First-principles data

cubic thallium yttrium oxide TlY3O6 [Ia-3, no. 206] by HSE06 hybrid DFT => unit cell volume 1188 Å³, number of atoms in the cell 80, volume per atom 14.85 Å³
orthorhombic ZrNI [Pmmn, no. 59] by DFT (PBE) => unit cell volume 164.6 Å³, number of atoms in the cell 6, volume per atom 27.44 Å³
D022 VPt3 [I4/mmm] by DFT (PBEsol) => volume of the unit cell 115.2 Å³, number of formula units Z 2
tetragonal Ba-Mg-Cu compound BaMg2Cu2 [I4/mmm, no. 139] by PET-OMat-S (machine-learned potential) => cell volume V (10 atoms) 238.5 Å³, volume per atom 23.85 Å³
tetragonal AlCH [P4/nmm, no. 129] by r2SCAN+rVV10 => volume of the conventional unit cell (6 atoms) 65.16 Å³
NiAs-type TiSb [P63/mmc, no. 194] by DFT (PBEsol) => cell volume 85.28 Å³, number of atoms in the cell 4, volume per atom 21.32 Å³
monoclinic gallium indium phosphide GaIn3P4 [Cm, no. 8] by PET-MAD-S 1.6 (machine-learned potential) => unit-cell volume 388.3 Å³, number of formula units Z 2
monoclinic ordered Ge0.75Si0.25C [Pm, no. 6] by DFT (PBEsol) => unit cell volume 95.84 Å³, number of atoms in the cell 8
ZnAs [Pbca] by PBE0 => unit cell volume 314.1 Å³, number of formula units Z 8, volume per atom 19.63 Å³
L12 TiAl3 by WC => unit cell volume (Z = 1) 62.10 Å³
β-quartz GeO2 [P6222, no. 180] by SevenNet-l3i5+D3(BJ) (machine-learned potential) => unit cell volume (9 atoms) 148.9 Å³
Rb12Ag3O5 [P-3m1] by r2SCAN+rVV10 => volume of the conventional unit cell (20 atoms) 532.2 Å³
CaNiGe2 [Cmcm] by MACE-MPA-0 (machine-learned potential) => conventional cell volume 300.6 Å³, number of formula units Z 4
Ca2IrNiO6 [I4/m] by r2SCAN meta-GGA (remark: doubtful: the cell isn't fully relaxed) => unit-cell volume 224.8 Å³, number of atoms in the cell 20
monoclinic thallium bismuth manganese telluride Tl3Bi2MnTe6 [C2/m, no. 12] by r2SCAN+rVV10 => cell volume (Z = 2) 776.6 Å³
tetragonal perovskite PbTiO3 by LAK (remark: doubtful: it relaxed to a cell whose proportions differ from the given one's by over 8%) => unit cell volume 69.79 Å³, number of formula units Z 1
tetragonal Mg4Sb2O [I4/mmm, no. 139] by r2SCANh => unit cell volume (14 atoms) 267.3 Å³
tetragonal potassium technetium fluoride KTcF6 [P42/mcm, no. 132] by r2SCAN+rVV10 => conventional cell volume 250.9 Å³, number of atoms in the cell 16
La3Mg2Sn4 [C2/m] by r2SCAN meta-GGA => volume of the conventional unit cell 520.2 Å³, number of formula units Z 2
CeMoO4Cl [Pc] by revPBE => unit cell volume 469.8 Å³, number of atoms in the cell 28, volume per atom 16.78 Å³
monoclinic vanadium gallium silicide VGaSi2 [C2, no. 5] by r2SCAN meta-GGA => cell volume (160 atoms) 2291 Å³, volume per atom 14.32 Å³
tetragonal lanthanum scandium aluminum nitride LaSc2AlN4 [I-4m2, no. 119] by PET-MAD-S 1.6 (machine-learned potential) => unit cell volume (Z = 2) 204.7 Å³, volume per atom 12.79 Å³
hexagonal niobium vanadium nitride NbVN2 [P-6, no. 174] by PET-OMAD-S (machine-learned potential) => cell volume V 114.8 Å³, number of atoms in the cell 12
tetragonal K-Hg-Bi compound KHgBi [I41md, no. 109] by DFT-LDA => volume of the conventional unit cell 412.6 Å³, number of formula units Z 4
SrFe2As2 [I4/mmm] by DFT (PBEsol) => unit cell volume (Z = 2) 173.4 Å³
Y2Be2GeO7 [P-421m] by r2SCAN meta-GGA => unit-cell volume 261.6 Å³, number of formula units Z 2
triclinic calcium mercury arsenide CaHgAs [P-1, no. 2] by PET-MAD-S 1.6+D3(BJ) (machine-learned potential) => unit cell volume (6 atoms) 149.8 Å³
monoclinic CrPS4 [C2/m, no. 12] by rev-vdW-DF2 => unit cell volume 477.1 Å³, number of formula units Z 4, volume per atom 19.88 Å³
orthorhombic ZnSiBiSb [I212121, no. 24] by DFT (PBEsol) => unit cell volume (16 atoms) 457.7 Å³
monoclinic SnGe4STe4 [Cm, no. 8] by PET-OMat-S (machine-learned potential) => unit cell volume 562.2 Å³, number of formula units Z 2
trigonal Ge3S2Se4 [P-3m1, no. 164] by r2SCAN+D3(BJ) => volume of the conventional unit cell (9 atoms) 196.4 Å³
cubic ytterbium lead carbide Yb3PbC [Pm-3m, no. 221] by BEEF-vdW => unit cell volume 127.1 Å³, number of formula units Z 1